{"formula": "VGaF6", "sg": "R-3", "case": "+1.5% equibiaxial strain in (0001)", "xc": "DFT-LDA", "remark": "doubtful: it relaxed to a cell whose proportions differ from the given one's by over 8%", "lowest optical phonon at the zone centre (negative if imaginary) [cm⁻¹]": 171.5}